DFT results

| Compound | Symmetry | Functional | Result |
|---|---|---|---|
| HgP₂N₄ | I4̄ | r²SCAN+rVV10 | unit cell volume (14 atoms) 165.3 Å³ |
| HfZrCN | P2/m | optB86b-vdW | conventional cell volume 97.83 Å³; number of atoms in the cell 8 |
| WCoAs | P4/nmm | LDA | cell volume 78.27 Å³; number of formula units Z 2 |
| InAlSe2 | C2/c | MACE-MPA-0 (machine-learned potential) | volume of the conventional unit cell 455.0 Å³; number of formula units Z 4 |
| Al₃GaP₂As₂ | Pm | LDA | unit cell volume 169.5 Å³; number of formula units Z 1 |
| Au₂AgZn₄ | R3̄m | GGA-PBEsol | cell volume (hexagonal axes) 341.3 Å³; number of formula units Z 3; volume per atom 16.25 Å³ |
| Fe₄As₃PSe₄ | P1 | GGA-PBEsol | conventional cell volume (12 atoms) 181.0 Å³ |
| PbHgO₂ | R3̄m | GGA-PBEsol | cell volume (hexagonal axes, Z = 3) 244.5 Å³ |
| BiAsO₄ | I4₁/a | r²SCAN+rVV10 | cell volume (24 atoms) 300.7 Å³ |
| CuBe₂WN₃ | R3m | r²SCAN | cell volume V (hexagonal axes) 188.8 Å³; number of atoms in the cell 21 |
| SiO2 | P6422 | GGA-PBEsol | volume of the unit cell (Z = 3) 124.3 Å³ |
| Ir7Zn | Fm-3m | PET-MAD-S 1.6 (machine-learned potential) | unit-cell volume 452.2 Å³; number of atoms in the cell 32 |
| Prussian blue analogue CdPd(CN)₆ | - | r²SCAN | volume of the conventional unit cell (56 atoms) 1319 Å³ |
| In₆As₅N | P31m | CHGNet 0.3.0+D3(BJ) (machine-learned potential) | unit cell volume (12 atoms) 307.8 Å³ |
| TlCa₂Cl₅ | Cmcm | r²SCAN+rVV10 | conventional cell volume (Z = 4) 913.3 Å³ |
| Ni₂CuSn | P6₃/mmc | BEEF-vdW | conventional cell volume (8 atoms) 117.1 Å³; volume per atom 14.64 Å³ |
| RbTl₂PaSe₄ | P2/m | r²SCAN+rVV10 | unit cell volume (8 atoms) 257.2 Å³ |
| GeV₃O₉ | Cc | r²SCAN+U | cell volume 757.1 Å³; number of atoms in the cell 52 |
| PbCuPt₂O₆ | Cmmm | MACE-MPA-0 (machine-learned potential) | conventional cell volume 253.6 Å³; number of atoms in the cell 20; volume per atom 12.68 Å³ |
| IrNiGeSi | Pmn2₁ | PET-OMat-S (machine-learned potential) | conventional cell volume 114.2 Å³; number of atoms in the cell 8 |
| ThAlGeSi | P3̄m1 | r²SCAN | cell volume V (8 atoms) 170.4 Å³; volume per atom 21.30 Å³ |
| CdAlSbS | R3m | GGA-PBEsol | volume of the unit cell (hexagonal axes, 12 atoms) 321.8 Å³ |
| VAlC2 | P3m1 | TM | unit cell volume 43.08 Å³; number of atoms in the cell 4 |
| BiCu₃Ir₄O₁₂ | Im3̄ | r²SCAN | unit-cell volume 424.8 Å³; number of formula units Z 2 |
| CdY₂SiO₆ | R3̄ | SevenNet-l3i5 (machine-learned potential) | cell volume V (hexagonal axes, 30 atoms) 365.0 Å³; volume per atom 12.17 Å³ |
| Cr3W2 | C2/m | PET-OMat-S (machine-learned potential) | volume of the unit cell 271.1 Å³; number of atoms in the cell 20; volume per atom 13.56 Å³ |
| Rh₃Te₄ | C2/m | GGA-PBE | unit cell volume 323.4 Å³; number of atoms in the cell 14; volume per atom 23.10 Å³ |
| TaNb₂Si₆ | C222 | GGA-PBEsol | unit cell volume (Z = 2) 258.9 Å³ |
| GaScIn2N4 | I-4m2 | GGA-PBEsol | cell volume V 184.7 Å³; number of formula units Z 2 |
| Sr₂CaMgF₈ | I4/mmm | SevenNet-0 (machine-learned potential) | unit cell volume (Z = 2) 345.9 Å³ |
| ordered Hf₀.₈Ti₀.₂C | R3̄m | HSE | volume of the conventional unit cell (hexagonal axes, 30 atoms) 360.2 Å³ |
| MoAu₃ | I4/mmm | GGA-PBEsol | unit cell volume 132.2 Å³; number of atoms in the cell 8; volume per atom 16.52 Å³ |